Calculated properties

crystal  theory  remark  inverse areal capacitance of the interface with ions free to relax [m²/F]  static EOT adder with relaxed ions [Å]
Fd-3m ZnGa2O4(110) on Fm-3m Ni(110)  r2SCAN+rVV10  an idealized interface; this method failed its lab check  -1.0  -0.4
epitaxial BaTiO<sub>3</sub> on top of Ge (100), with 6 added O atoms  r2SCAN+rVV10  it rests on a soft mode; an idealized interface; not checked against measurements  5.9  2.0